We ran SevenNet-0 (machine-learned potential) on HfV3N4 (P4/mmm, No. 123) and found that its lowest zone-center optical phonon frequency (negative if imaginary) is -216.2 cm⁻¹.
When InBO2 (P63/m, No. 176) is calculated with hybrid DFT (HSE06), the theoretical electronic band gap is 2.32 eV.
When HfSiC2 (P3m1, No. 156) is calculated with PET-OMat-S (machine-learned potential), the lowest zone-center optical phonon frequency (negative if imaginary) is 150.5 cm⁻¹.
When PbGeCTe (P3m1, No. 156) is calculated with MS2, the electronic density of states near the Fermi level (within about 0.2 eV) is 0.235 states/eV per atom and the mean Fermi speed is 12.56 10⁵ m/s.
When YScIn2N4 (P4mm, No. 99) is calculated with HSE03, the theoretical lowest direct bandgap is 1.522 eV.
When Ga2AlPN2 (I-4m2) is calculated with PET-OMat-S (machine-learned potential), the lowest zone-center optical phonon frequency (negative if imaginary) is 115.2 cm⁻¹.
When Ti4H3 (P-43m, No. 215) is calculated with DFT (r2SCAN), the total magnetic moment per atom is 0.00 μB per atom.
We ran DFT-PBEsol on OsAl2 (I4/mmm, No. 139) (ε_biax = +1% in the (110) plane) and found that its compression modulus is 187 GPa.
We ran self-consistent phonons (a learned potential corrected by r2SCAN, on DFT's structure as the potential relaxed it when warm) on K2UTiO6 (Fm-3m, No. 225) (temperature: 300) and found that its minimum static SCPH frequency in the supercell at 300 K with a machine-learned potential corrected to r2SCAN is -80 cm⁻¹, its static ω of the softest cell-doubling phonon (T = 300 K, SCPH, r²SCAN-corrected ML potential) is -80 cm⁻¹, its static frequency of the lowest Γ-point optical phonon at 300 K from SCPH with an r2SCAN-corrected potential is 134 cm⁻¹, its anharmonicity measure σ including zero-point motion at 300 K from SCPH with an r2SCAN-corrected potential is 0.45, its equilibrium volume at 300 K (SCPH, r2SCAN-corrected MLIP) is 13.64 A^3/atom and its degree of anharmonicity σ at 300 K from SCPH with a machine-learned potential corrected to r2SCAN, neglecting zero-point vibrations is 0.46.
When Cu3Au-type ScPt3 (+1.5% [001] uniaxial strain) is calculated with PET-MAD-S 1.6 (machine-learned potential), the lowest zone-center optical phonon frequency (negative if imaginary) is 112.3 cm⁻¹.
When Li2Mn3F12 (R-3) is calculated with r2SCAN+U (remark: the magnetic order is undecided), the largest atom-resolved magnetic moment is 4.10 μB, the saturation magnetisation μ_0M_s is 0.70 T and the energy gain of the FM state over the most stable alternative spin configuration is 0.0 meV per magnetic atom.
When CoNi4Sn (F-43m, No. 216) is calculated with DFT (r2SCAN), the V/N is 12.3 A^3/atom.
When α-strontium is calculated with DFT (r2SCAN), the electronic density of states near the Fermi level (within about 0.4 eV) is 1.210 states/eV per atom.
We ran DFT-PBEsol on HgCd2S2Se (P3m1) (-2.4% biaxial strain in the (0001) plane, other dimensions held) and found that its strain energy per atom is 13.68 meV per atom and its average in-plane normal stress (+ tensile, − compressive) is -3.499 GPa.
When Cu3Tl2Al8Pb2 (I4/mmm, No. 139) is calculated with r2SCAN with the coupling to phonons, the γ (r2SCAN) is 19.70 mJ/(mol K²).
We ran r2SCAN+D4 on AuCl2 (C2/c) (no spin) and found that its formation energy is -0.40 eV per atom.